DFT results

Au2PdSb4 in C2/m, monoclinic by DFT (r2SCAN) => ΔE_hull 34 meV/atom, atomisation energy per atom 3.16 eV/atom, DOS at E_F 0.48 per eV per atom, γ_bare 7.91 mJ/(mol K²), theoretical density 9.90 g/cm3, ΔE_f with SOC -0.150 eV/atom
TiAsTe in Immm by DFT (r2SCAN) => ΔE_hull 14 meV/atom, atomisation energy per atom 4.03 eV/atom, DOS at E_F 0.12 per eV per atom, γ_bare 0.81 mJ/(mol K²), theoretical density 6.83 g/cm3, ΔE_f with SOC -0.753 eV/atom
Ni13Pr3B2 in P6/mmm, hexagonal by DFT (r2SCAN) => ΔE_hull 3 meV/atom, DOS at E_F 0.52 per eV per atom, γ_bare 22.1 mJ/(mol K²), theoretical density 8.48 g/cm3, total magnetic moment without the 4f contribution 0.00 μB per formula unit
Zn2Pt2ZrMg in P-3m1, trigonal by DFT (r2SCAN) => ΔE_hull 78 meV/atom, atomisation energy per atom 4.34 eV/atom, DOS at E_F 0.53 per eV per atom, γ_bare 7.56 mJ/(mol K²), theoretical density 10.61 g/cm3, ΔE_f with SOC -0.706 eV/atom
LiPu2Cl8 in C2/m by r²SCAN+rVV10 => ΔE_hull 26 meV/atom, atomisation energy per atom 4.03 eV/atom, DOS at E_F 0.51 per eV per atom, γ_bare 13.3 mJ/(mol K²), theoretical density 4.86 g/cm3, ΔE_f with SOC -2.256 eV/atom
BaAu2Sn in R-3m by DFT (r2SCAN) => ΔE_hull 94 meV/atom, atomisation energy per atom 3.65 eV/atom, DOS at E_F 0.35 per eV per atom, γ_bare 3.32 mJ/(mol K²), theoretical density 9.66 g/cm3, ΔE_f with SOC -0.604 eV/atom
Bi3CuTi2 in P-4m2, tetragonal by DFT (r2SCAN) => ΔE_hull 124 meV/atom, atomisation energy per atom 3.39 eV/atom, DOS at E_F 0.67 per eV per atom, γ_bare 9.48 mJ/(mol K²), theoretical density 10.04 g/cm3, ΔE_f with SOC -0.005 eV/atom
ZnCu3Ca2Si4 in P-4m2, tetragonal by DFT (r2SCAN) => ΔE_hull 50 meV/atom, atomisation energy per atom 3.97 eV/atom, DOS at E_F 0.30 per eV per atom, γ_bare 7.1 mJ/(mol K²), theoretical density 4.58 g/cm3
CuPd15Mg4 in P4/mmm, tetragonal by DFT (r2SCAN) => ΔE_hull 14 meV/atom, atomisation energy per atom 3.99 eV/atom, DOS at E_F 0.97 per eV per atom, γ_bare 46.0 mJ/(mol K²), theoretical density 9.74 g/cm3
AlIr5Sc2B2 in P4/mbm, tetragonal by DFT (r2SCAN) => ΔE_hull 0.0 meV/atom, atomisation energy per atom 6.97 eV/atom, DOS at E_F 0.09 per eV per atom, γ_bare 2.1 mJ/(mol K²), theoretical density 13.78 g/cm3, ΔE_f with SOC -0.982 eV/atom
PaCe2Tl3S6 in C2/m, monoclinic by r²SCAN+rVV10 => ΔE_hull 95 meV/atom, atomisation energy per atom 4.96 eV/atom, DOS at E_F 0.55 per eV per atom, γ_bare 15.7 mJ/(mol K²), theoretical density 6.55 g/cm3, ΔE_f with SOC -1.495 eV/atom
Y2YbTe3 in P-3m1, trigonal by r²SCAN+rVV10 => ΔE_hull 11 meV/atom, atomisation energy per atom 4.73 eV/atom, DOS at E_F 0.45 per eV per atom, γ_bare 6.30 mJ/(mol K²), theoretical density 6.96 g/cm3, ΔE_f with SOC -1.634 eV/atom